DFT results

rhombohedral LiYTe2 (R-3m)
functional: r2SCAN meta-GGA
hole eff. mass (directional harmonic avg.): 0.547 m_e

triclinic V14Mo14O76Te (P1)
functional: HSE06 hybrid DFT
theoretical band-gap energy: 1.7 eV

CuCoAlO4 (P4122)
functional: r2SCAN+U
volume: 9 A^3/atom

rhombohedral Li3BaMnN3 (R-3)
functional: r2SCAN shifted to the HSE06 gap
theoretical excess of the optical onset over the energy gap: 0.05 eV
direct absorption onset at α = 10 μm⁻¹: 2.49 eV
α_dir(589 nm): 0.00 per μm
ideal PCE at 0.5 μm absorber thickness (direct transitions only): 16.3 %

MnV2O6 (C2/m)
functional: r2SCAN+U
compression modulus: 39 GPa

R-3m Sb2Te2Se (0001)/Fm-3m CdF2 (111) junction
functional: r2SCAN+rVV10 with HSE06 band edges
Ev(Sb2Te2Se) - Ev(CdF2): 4.01 eV
Ec(Sb2Te2Se) - Ec(CdF2): -1.01 eV

Sc2Hf2Zr5 (C2/m)
functional: r2SCAN meta-GGA
Hf–Zr nearest-neighbor distance: 3.12 Å
first-neighbor distance r(Zr–Zr): 3.15 Å
Sc–Zr nearest-neighbor distance: 3.20 Å

amorphous silicon-tellurium (12 at.% Si and 88 at.% Te)
functional: r2SCAN+rVV10
remark: a learned potential made the glass; this method failed its lab check; its conductivities tend to be low
harmonic (Allen-Feldman) thermal conductivity at 100 K: 0.114 W/m-K
harmonic (Allen-Feldman) thermal conductivity at 150 K: 0.118 W/m-K
harmonic (Allen-Feldman) thermal conductivity at 200 K: 0.119 W/m-K
harmonic (Allen-Feldman) thermal conductivity at 250 K: 0.120 W/m-K
harmonic (Allen-Feldman) thermal conductivity at 400 K: 0.121 W/m-K
harmonic (Allen-Feldman) thermal conductivity at 500 K: 0.121 W/m-K

P21/m MoTe2 (001)/P-62m Pd2Si (10-10) junction
functional: r2SCAN+rVV10
interface separation energy: 1.41 J m-2
shortest interatomic distance across the interface: 2.64 Å
work function difference (MoTe2 minus Pd2Si): -0.06 eV

orthorhombic V3PN (110) (Cmcm), 11.7 Å thick
functional: PET-MAD-S 1.6 (machine-learned potential)
surface formation energy: 2.3 J m-2

monoclinic Cu2CdI3Br (Cm)
functional: r2SCAN+rVV10
EFG Vzz (Br): -18.4 ×10²¹ V/m²
quadrupole asymmetry parameter for bromine: 0.39
abs(CQ) for Br: 137 MHz
highest ν_NQR(Br): 70.4 MHz

monoclinic SrSb2 (P21/m)
functional: r2SCAN+rVV10
EFG Vzz (Sr): 1.89 ×10²¹ V/m²
abs(CQ) for Sr: 14.0 MHz
highest ν_NQR(Sr): 2.32 MHz

Fm-3m BaTe (100)/Fm-3m NaF (100) junction, fit 2
functional: r2SCAN+rVV10
interface separation energy: 0.315 J m-2
shortest interatomic distance across the interface: 2.93 Å
interfacial dipole: 1.11 eV

tetragonal MgTaAu6 (P4/mmm), (100) in-plane biaxial strain of +2.4%, no out-of-plane cell relaxation
functional: DFT (PBEsol)
theoretical band-gap energy: 0.0 eV

Cs4CaZn3F12 (R-3m)
functional: r2SCAN meta-GGA
compression modulus: 51 GPa

Sn6Si3Ge (R3m), at 3 GPa
functional: DFT (PBEsol)
lowest zone-center optical phonon frequency (negative if imaginary): 25.83 cm⁻¹

P-4m2 AlGaAs2 (001) [zincblende (100)]/P4/nmm BiOBr (001) junction
functional: r2SCAN+rVV10
interface separation energy: 0.361 J m-2
shortest interatomic distance across the interface: 3.13 Å

triclinic C18H24K2O8S2 (P-1)
functional: r2SCAN+rVV10
shear modulus μ: 8.1 GPa
E: 21.1 GPa
lateral contraction ratio ν: 0.30
mass per unit volume: 1.63 g/cc
bulk modulus under hydrostatic loading: 15.7 GPa
universal anisotropic index: 2.7

Sr3Cu4Sn4 (Immm)
functional: r2SCAN meta-GGA
orbital-resolved DOS at EF for Sr 4d (eV⁻¹ per Sr atom): 0.37
orbital-resolved DOS at EF for Cu 3d (eV⁻¹ per Cu atom): 0.11
orbital-resolved DOS at EF for Sn 5s (eV⁻¹ per Sn atom): 0.025
orbital-resolved DOS at EF for Sn 5p (eV⁻¹ per Sn atom): 0.57

triclinic C15H15NO2 (P-1)
functional: r2SCAN+rVV10
compression modulus: 13 GPa

In1.5Dy0.5O3 (Ia-3), random alloy
functional: HSE06 hybrid DFT
remark: 4f levels left out
theoretical band-gap energy: 3.3 eV

tetragonal RuZn (P4/nmm)
functional: r2SCAN, from the Fermi surface
mean plasma energy ħω_p: 3.39 eV

trigonal RaPtPoO6 (P312)
functional: r2SCAN meta-GGA
abs(CQ) for O: 8.21 MHz
highest ν_NQR(O): 2.32 MHz

tetragonal Sc4RuCo (100) (I422), 6.3 Å thick
functional: r2SCAN meta-GGA
average DOS within approximately ±0.2 eV of the Fermi level: 0.910 states/eV per atom